According to vdW-DF, Sc2CuAgSe4 (#8) has a V/N of 24.8 A^3/atom. According to r2SCAN+rVV10, a-Ge7Sb35Se8S50 (at.%) (remark: a learned potential made the glass) has a density of 4.06 g/cm3.